## C8H7O9Tb in P-1
r²SCAN+rVV10 results
remark: 4f levels left out
E_hull: 125 meV per atom
ρ_calc: 2.93 g/cm^3

## Hg2Zn3Se4Te in R3m
BEEF-vdW results
remark: without LO-TO splitting
top zone-centre optical mode: 209 cm-1

## Nb5Ru in P4/mmm, no. 123, neutral Nb monovacancy (site 3 of 3), Nb-rich limit, 24-atom supercell
PET-MAD-S 1.6 (machine-learned potential) results
E_f: 2.6 eV

## PrNiGa2 in Cmmm, no. 65
DFT-r2SCAN results
enthalpy of formation: -0.7 eV/atom